Q: What does DFT (r2SCAN) give for CaMoN2 in P6_3/mmc?
A: The main component V_zz of the EFG tensor at Ca is -4.11 ×10²¹ V/m², the EFG asymmetry parameter η at the Ca site is 0.00, the size of the Ca NMR quadrupolar coupling C_Q is 4.06 MHz, the highest Ca NQR frequency is 0.870 MHz, the main component V_zz of the EFG tensor at Mo is -5.02 ×10²¹ V/m² and the EFG asymmetry parameter η at the Mo site is 0.00.

Task: estimate the DFT (r2SCAN) result for Ca5Co2N6 in C2/c.
Answer: main component V_zz of the EFG tensor at Co 4.91 ×10²¹ V/m², EFG asymmetry parameter η at the Co site 0.71, size of the Co NMR quadrupolar coupling C_Q 49.9 MHz and highest Co NQR frequency 10.1 MHz

Task: estimate the DFT (r2SCAN) result for Na2LuMoO4(PO4) in Ibca.
Answer: main component V_zz of the EFG tensor at P 1.50 ×10²¹ V/m² and EFG asymmetry parameter η at the P site 0.26

Q: What does DFT (r2SCAN) give for Na2LiGaP2 in Cmce?
A: The main component V_zz of the EFG tensor at Li is 0.013 ×10²¹ V/m², the EFG asymmetry parameter η at the Li site is 0.18, the size of the Li NMR quadrupolar coupling C_Q is 0.013 MHz, the highest Li NQR frequency is 0.006 MHz, the main component V_zz of the EFG tensor at Ga is 0.33 ×10²¹ V/m² and the EFG asymmetry parameter η at the Ga site is 0.18.